Calculated properties

With r²SCAN+rVV10 with HSE06 band edges, we obtain for fluorine on the tellurium site in monoclinic Hg2ZnTe3 (space group No. 9) (site 4a at 0.12 0.43 0.36) (remark: further charges may be stable) a (+1/−1) thermodynamic transition level above the valence band edge of 0.57 eV and a (+1/−1) thermodynamic transition level below the conduction band edge of 0.09 eV.
Calculations on orthorhombic Mg2IrB6 (space group No. 55) with r²SCAN yield a mean Bader effective charge Q_B of Mg of 1.71 e, a mean Bader effective charge Q_B of Ir of -0.44 e and a mean Bader effective charge Q_B of B of -0.50 e.
Calculations on Fm-3m TbTe(100) on P-4m2 InGaSb2(100) [zincblende (110)] with r²SCAN+rVV10 yield a closest atomic contact across the interface of 3.02 Å.
With r²SCAN with HSE06 band edges, we obtain for cerium on the cadmium site in cadmium silicon phosphide chalcopyrite a (+1/0) thermodynamic transition level above the valence band edge of 1.93 eV and a donor ionization energy (+1/0) of 0.08 eV.